Simulation summary

Within GFN1-xTB (tight binding), monoclinic B$_4$P$_3$N in #8 is found to have a Vickers hardness (empirical estimate) of 20.89 GPa, a longitudinal speed of sound in a polycrystal of 11.15 km/s, a transverse speed of sound in a polycrystal of 6.805 km/s and an elastic Debye temperature of 1024 K.
Within GGA-PBEsol, Sn7Ge in P-43m is found to have a Vickers hardness (empirical estimate) of 3.502 GPa, a longitudinal speed of sound in a polycrystal of 3.648 km/s, a transverse speed of sound in a polycrystal of 2.028 km/s and an elastic Debye temperature of 209.1 K.
AlBN2 in Cm was studied in GGA-PBEsol, where its Vickers hardness (empirical estimate) equals 25.00 GPa, its longitudinal speed of sound in a polycrystal equals 11.98 km/s, its transverse speed of sound in a polycrystal equals 7.007 km/s and its elastic Debye temperature equals 1152 K.
Sn3Si5 in P-43m was studied in GGA-PBEsol, where its Vickers hardness (empirical estimate) equals 6.337 GPa, its longitudinal speed of sound in a polycrystal equals 5.490 km/s, its transverse speed of sound in a polycrystal equals 3.192 km/s and its elastic Debye temperature equals 360.5 K.
orthorhombic AlB$_2$N$_3$ in #36 was studied in GGA-PBEsol, where its Vickers hardness (empirical estimate) equals 32.89 GPa, its longitudinal speed of sound in a polycrystal equals 13.09 km/s, its transverse speed of sound in a polycrystal equals 7.897 km/s and its elastic Debye temperature equals 1347 K.
zinc-blende GaSb in F-43m was studied in GGA-PBEsol, where its Vickers hardness (empirical estimate) equals 4.682 GPa, its longitudinal speed of sound in a polycrystal equals 4.077 km/s, its transverse speed of sound in a polycrystal equals 2.357 km/s and its elastic Debye temperature equals 255.1 K. Experiment gives it a microindentation hardness of 469 kgf/mm², a longitudinal speed of sound of 4.26 km/s (298 K), a transverse speed of sound of 2.52 km/s and a Debye temperature of 265.5 K (sphalerite, from elastic constants, from elastic moduli, at 0 K).